Simulation summary

DFT (LDA) predicts that ZnAlPTe [R3m] has a volume of the unit cell (hexagonal axes, Z = 3) of 280.0 Å³.
PBE+D3(BJ) predicts that Al has a cell volume V (4 atoms) of 62.94 Å³.
DFT (r2SCAN) gives NbNa2AsO6 [Imma, No. 74] a cell volume of 500.0 Å³ and a number of atoms in the cell of 40.
r²SCAN+U gives Sr2ScWO6 [R-3] a unit cell volume (hexagonal axes, 30 atoms) of 388.2 Å³ and a volume per atom of 12.94 Å³.
DFT (PBEsol) predicts that Ta2SbO7F [Cmmm] has a cell volume V (22 atoms) of 264.9 Å³.
PET-OMat-S (machine-learned potential) predicts that SrPb2Te3 (strontium lead telluride) [P-3m1, No. 164] has a conventional cell volume of 218.8 Å³ and a number of formula units Z of 1.
DFT (r2SCAN) gives YLuV2O8 [I-4] a volume of the conventional unit cell of 277.3 Å³ and a number of formula units Z of 2.
HSE12s gives CsVTe2 (cesium vanadium telluride) [C2/c, No. 15] a unit cell volume of 704.0 Å³, a number of formula units Z of 4 and a volume per atom of 44.00 Å³.
TM gives MgAl2Se4 [I-42m] a unit cell volume (Z = 2) of 344.2 Å³.
DFT (PBEsol) predicts that BeZnSe2 (beryllium zinc selenide) [Cc, No. 9] (remark: doubtful: it relaxed to a cell whose proportions differ from the given one's by over 8%) has a volume of the conventional unit cell of 624.3 Å³ and a number of atoms in the cell of 32.
DFT (r2SCAN) predicts that Sc4BeSi5 [P4/m] has a volume of the unit cell of 164.3 Å³ and a number of atoms in the cell of 10.
MACE-MPA-0 (machine-learned potential) gives Sr2RuPbO6 (strontium ruthenium lead oxide) [I4/m, No. 87] a unit cell volume (20 atoms) of 289.9 Å³.
DFT (PBEsol) gives SnSi5Ge5C [Pm, No. 6] a conventional cell volume of 242.4 Å³, a number of formula units Z of 1 and a volume per atom of 20.20 Å³.
PET-OMAD-S (machine-learned potential) gives MgAgSb (magnesium silver antimonide) [F-43m, No. 216] a unit cell volume of 270.8 Å³, a number of formula units Z of 4 and a volume per atom of 22.57 Å³.
DFT (r2SCAN) gives Sn2GeF6 [P-1, No. 2] a unit cell volume of 319.3 Å³, a number of formula units Z of 2 and a volume per atom of 17.74 Å³.
DFT (r2SCAN) gives BaCrThN4 (barium chromium thorium nitride) [P2_1/m, No. 11] a unit-cell volume of 238.3 Å³ and a number of atoms in the cell of 14.
AM05 gives Ca3CuAl3Ge2 (calcium copper aluminum germanide) [P-62m, No. 189] a conventional cell volume of 178.9 Å³, a number of atoms in the cell of 9 and a volume per atom of 19.88 Å³.
DFT (r2SCAN) gives intermetallic Pd2CuBe3 [P4/mmm, No. 123] a volume of the conventional unit cell of 63.90 Å³ and a number of atoms in the cell of 6.
r²SCANh gives theta-CuAl2 [I4/mcm] a cell volume (12 atoms) of 172.3 Å³ and a volume per atom of 14.36 Å³.
DFT (PBEsol) predicts that NbTaSi2C4 [P-42m, No. 111] has a unit-cell volume of 97.90 Å³, a number of atoms in the cell of 8 and a volume per atom of 12.24 Å³.
PET-MAD-S 1.6 (machine-learned potential) gives SnGeSi2O8 [P1, No. 1] a volume of the conventional unit cell of 182.7 Å³ and a number of formula units Z of 1.
r²SCAN+rVV10 gives KNi2GeP [Pnma] a unit cell volume of 391.6 Å³ and a number of atoms in the cell of 20.
PBE+D3(BJ) predicts that InSbSe2Te [R3m] has a unit cell volume (hexagonal axes) of 412.6 Å³ and a number of formula units Z of 3.
MACE-MPA-0 (machine-learned potential) gives CdZnTe2 (cadmium zinc telluride) [P-4m2, No. 115] a unit cell volume (4 atoms) of 132.7 Å³.
MACE-MPA-0 (machine-learned potential) gives TiZrLi4Si2O10 [P4mm, No. 99] a unit cell volume of 196.6 Å³, a number of formula units Z of 1 and a volume per atom of 10.92 Å³.
SCAN0 gives Be2STe [I-42d, No. 122] a volume of the conventional unit cell of 286.3 Å³, a number of atoms in the cell of 16 and a volume per atom of 17.89 Å³.
DFT (PBEsol) predicts that TaYN2O [Fmmm, No. 69] has a unit cell volume of 483.5 Å³ and a number of formula units Z of 8.
DFT (r2SCAN) gives Sc3Pd7Si4 (scandium palladium silicide) [C2/m, No. 12] a unit cell volume of 442.7 Å³, a number of atoms in the cell of 28 and a volume per atom of 15.81 Å³.
DFT (r2SCAN) predicts that Hg4Cu8AgGe3Te8S8 [Imm2, No. 44] has a cell volume (64 atoms) of 1549 Å³.
optB86b-vdW gives SbF3 [Ama2, No. 40] a unit-cell volume (16 atoms) of 255.7 Å³.
HSE06+D3 gives Pb7CdTi12O32 (lead cadmium titanium oxide) [Cm, No. 8] a unit cell volume (104 atoms) of 1362 Å³.
DFT (PBEsol) predicts that CsBaBr3 (cesium barium bromide) [I4/mcm, No. 140] has a cell volume of 883.3 Å³ and a number of atoms in the cell of 20.